DFT results

tetragonal CsNa2Pb2Br7 in I4/mmm
functional: r2SCAN+rVV10
average Bader charge of Cs: 0.89 e
average Bader charge of Na: 0.88 e
average Bader charge of Pb: 1.18 e
average Bader charge of Br: -0.72 e